Task: estimate the r2SCAN + SOC result for GaBiSr2O6 (space group I4/m) (remark: The undoped crystal's own electrons and holes change the coefficient by 10 μV/K or more up to 10¹⁹ per cm³ at 900 K, and the second set's often at heavier doping and lower temperature too. Those values hang on the gap, and on giving electrons and holes the same relaxation time. r2SCAN usually makes a gap too narrow. HSE06 gives these bands a gap of 1.80 eV).
Answer: conductivity-to-relaxation-time ratio (undoped, a direction, 600 K) 0.00064 ×10¹⁸ per Ω m s, conductivity-to-relaxation-time ratio (undoped, a direction, 900 K) 0.029 ×10¹⁸ per Ω m s, undoped conductivity σ along lattice vector c divided by scattering time τ at 600 K 0.00084 ×10¹⁸ per Ω m s and undoped conductivity σ along lattice vector c divided by scattering time τ at 900 K 0.038 ×10¹⁸ per Ω m s

Q: What does r2SCAN give for Ni2YSiAs (space group Fmm2)?
A: The volume per atom is 15.2 A^3/atom.